First-principles data

optPBE-vdW predicts that TaTiSn2C4 (P3m1) has an atomic volume of 15.3 Å³/atom.